Computed values

Within HSE06, double perovskite Tb2NiMnO6 (remark: 4f moments left out) is found to have a magnitude of the largest Mn magnetic moment within atomic spheres of 2.70 μB and a magnitude of the largest Ni magnetic moment within atomic spheres of 1.67 μB.